Computed values

| Compound | Space group | System | Theory | Result |
|---|---|---|---|---|
| TcLaSi | No. 129 | - | r2SCAN | energy above hull 0.0 meV/atom; cohesive energy 5.59 eV/atom; states at Fermi level 0.52 per eV per atom; unenhanced Sommerfeld coefficient 3.69 mJ/(mol K²); density 6.67 g/cm³ |
| ScZr2PdCu2Al3 | Amm2 | - | r2SCAN | energy above hull 9 meV/atom; cohesive energy 4.84 eV/atom; states at Fermi level 0.61 per eV per atom; unenhanced Sommerfeld coefficient 12.96 mJ/(mol K²); density 5.91 g/cm³ |
| Ga2CuIr4Mn | No. 123 | - | r2SCAN | energy above hull 23 meV/atom; cohesive energy 5.51 eV/atom; states at Fermi level 0.44 per eV per atom; unenhanced Sommerfeld coefficient 8.24 mJ/(mol K²); density 15.74 g/cm³; formation energy with spin-orbit coupling -0.328 eV/atom |
| Mn3Al10 | P63/mmc | - | r2SCAN | vibrational entropy (50 K) 9 J/(mol K); vibrational entropy (100 K) 61 J/(mol K); vibrational entropy (200 K) 195 J/(mol K); vibrational entropy (298 K) 303 J/(mol K); vibrational entropy (600 K) 515 J/(mol K); vibrational entropy (1000 K) 676 J/(mol K) |
| Ga4Ni3Mg2 | No. 69 | - | r2SCAN | energy above hull 84 meV/atom; cohesive energy 3.49 eV/atom; states at Fermi level 0.51 per eV per atom; unenhanced Sommerfeld coefficient 10.80 mJ/(mol K²); density 6.33 g/cm³ |
| Al7La2 | No. 164 | - | r2SCAN | energy above hull 33 meV/atom; cohesive energy 4.06 eV/atom; states at Fermi level 0.34 per eV per atom; unenhanced Sommerfeld coefficient 7.29 mJ/(mol K²); density 4.06 g/cm³ |
| PdCoF6 | No. 148 | - | r2SCAN+U | vibrational entropy (50 K) 11.2 J/(mol K); vibrational entropy (100 K) 44.0 J/(mol K); vibrational entropy (200 K) 116.8 J/(mol K); vibrational entropy (298 K) 176.8 J/(mol K); vibrational entropy (600 K) 300.8 J/(mol K); vibrational entropy (1000 K) 400.0 J/(mol K) |
| PtRu3GeSi3 | No. 99 | - | PBEsol+DMFT | electronic heat capacity coefficient γ 7.744 mJ/(mol K²) |
| TiZrTe4 | No. 10 | - | PBEsol+DMFT | electronic heat capacity coefficient γ 5.340 mJ/(mol K²) |
| Pd5Ta | No. 65 | +2.4% biaxial strain in the (010) plane | PBEsol+DMFT | electronic heat capacity coefficient γ 6.864 mJ/(mol K²) |
| SnMo2S8 | P-3m1 | - | PBEsol+DMFT | electronic heat capacity coefficient γ 3.52 mJ/(mol K²) |
| ZrPaLiS4 | No. 74 | - | r2SCAN | energy above hull 49 meV/atom; cohesive energy 5.42 eV/atom; states at Fermi level 0.46 per eV per atom; unenhanced Sommerfeld coefficient 7.56 mJ/(mol K²); density 4.67 g/cm³; formation energy with spin-orbit coupling -1.789 eV/atom |